First-principles data

a-Si₃₂.₂La₄O₅₀.₄N₁₃.₄ by r²SCAN+rVV10 (remark: a learned potential made the glass) -> dens. 2.98 g/cc
Hf2SnN MAX phase (space group P63/mmc) by GGA-PBEsol -> mass per unit volume 12.48 g/cc, formation energy with respect to competing phases 26 meV per atom, DOS at the Fermi level 0.37 per eV per atom
MnAl2Ge (space group Cmcm) by r²SCAN -> mass per unit volume 5.06 g/cc, formation energy with respect to competing phases 103 meV per atom, atomization energy per atom 3.67 eV atom⁻¹, DOS at the Fermi level 0.15 per eV per atom
Zr4NiCu (space group P4/mmm) by r²SCAN -> mass per unit volume 7.136 g/cc, average nearest-neighbor distance 2.822 angstrom, a 3.221 angstrom, cell length c 10.93 angstrom, ⟨d⟩ from the Ni site to its 8 NNs 2.787 angstrom
a-Si₃₇.₇O₃₆.₁N₂₆.₂ by r²SCAN+rVV10 (remark: a learned potential made the glass; the cells have voids) -> dens. 2.54 g/cc
amorphous Zr30Hf25Si25Mg20 oxide by r²SCAN+rVV10 (remark: a learned potential made the glass) -> mass density ρm 5.329 g/cc, modulus of elasticity 117.694 GPa, avg. CN of cations 5.458, average distance between bonded atoms 2.009 angstrom, ΔEf -3.373 eV atom⁻¹
Sr₂TiWN₄ (strontium titanium tungsten nitride) (space group P4mm) by r²SCAN -> mass per unit volume 6.43 g/cc, formation energy with respect to competing phases 209 meV per atom, atomization energy per atom 5.54 eV atom⁻¹, DOS at the Fermi level 0.44 per eV per atom
lithium chromium oxide (LiCrO₂) (space group Cmc2₁) by r²SCAN+U -> mass per unit volume 4.23 g/cc, formation energy with respect to competing phases 33 meV per atom
BaIn₄O₇ (barium indium oxide) (space group Pmmn) by r²SCAN -> mass per unit volume 6.112 g/cc, average nearest-neighbor distance 2.141 angstrom, a 3.874 angstrom, b-axis lattice constant 15.17 angstrom, cell length c 6.550 angstrom, ⟨d⟩ from the In site to its 4 NNs 2.121 angstrom
dysprosium vanadate (DyVO₄) (space group I4₁/amd) by r²SCAN+rVV10 -> mass per unit volume 5.85 g/cc, formation energy with respect to competing phases -193 meV per atom
lanthanum niobate (LaNbO₄) (space group F-43m) by r²SCAN -> mass per unit volume 2.286 g/cc, average nearest-neighbor distance 1.917 angstrom, a 9.508 angstrom, ⟨d⟩ from the La site to its 4 NNs 2.271 angstrom [lab value: LaNbO4 (monoclinic, C2/c): density = 5.906 g/cm³ (powder, X-ray density, XRD unit cell)]
Sc₂Co₃Si₅ (scandium cobalt silicide) (space group Ibam) by r²SCAN -> mass per unit volume 4.98 g/cc, formation energy with respect to competing phases 14 meV per atom, DOS at the Fermi level 0.49 per eV per atom